crystal  symmetry  theory  result
Zn8AuSb16F63  Cm  rev-vdW-DF2  unit-cell volume 2626 Å³; number of formula units Z 2
Pb5SiC4  Cm  PET-MAD-S 1.6 (machine-learned potential)  unit cell volume (20 atoms) 484.0 Å³; volume per atom 24.20 Å³